Mg2PoI2 in R-3m by HSE06+D3 => magnetic moment per atom 0.00 μ_B/atom
zirconium beryllium phosphide Zr2Be2P3 in R-3m by r²SCAN => magnetic moment per atom 0.00 μ_B/atom
Na-Pd-Ag compound NaPdAg6 in Fm-3m by r²SCAN => magnetic moment per atom 0.00 μ_B/atom
BiCl3 in Cmcm by r2SCAN+D4 => magnetic moment per atom 0.00 μ_B/atom
KH4F5 in P422 by r2SCAN+rVV10 => magnetic moment per atom 0.00 μ_B/atom
CaZrF6 in Cmme by r²SCAN => magnetic moment per atom 0.00 μ_B/atom
GdIBr in R3m by r2SCAN+rVV10 => magnetic moment per atom 2.67 μ_B/atom
lead tantalum sulfide Pb2TaS2 in R-3m by vdW-DF-cx => magnetic moment per atom 0.00 μ_B/atom
lithium cerium nitride Li2CeN2 in P-3m1 by r2SCAN+rVV10 => magnetic moment per atom 0.00 μ_B/atom
Pd9As in C2/m by PBE => magnetic moment per atom 0.00 μ_B/atom
iron hemiboride in Fddd by PBE => magnetic moment per atom 1.20 μ_B/atom [lab value: Fe2B (I4/mcm): saturation moment per atom = 1.27 μB (extrapolated to 0 K)]
BiBaO2Cl in Cmcm by r2SCANh => magnetic moment per atom 0.00 μ_B/atom